First-principles data

1. HAlO2 (Pmn2_1), (001) biaxial strain, ε = +3%: DFT (PBEsol) (remark: doubtful) hole mass (harmonic mean over directions) 1.096 m_e
2. NaTaAs2 (R-3m): r2SCAN meta-GGA density 6.985 g/cm³, mean distance to the nearest neighbour 2.711 Å, lattice constant a 3.626 Å, lattice constant c 22.16 Å, mean distance from the As site to its 3 nearest neighbours 2.624 Å